r²SCAN gives cubic Sc3Se3S in I4132 an imaginary part of the dielectric constant due to interband transitions at 0.5 eV of 13, an imaginary part of the dielectric constant due to interband transitions at 0.75 eV of 5.6, an imaginary part of the dielectric constant due to interband transitions at 1 eV of 2.3, an imaginary part of the dielectric constant due to interband transitions at 1.25 eV of 1.1, an imaginary part of the dielectric constant due to interband transitions at 1.5 eV of 0.83 and an imaginary part of the dielectric constant due to interband transitions at 2 eV of 0.81.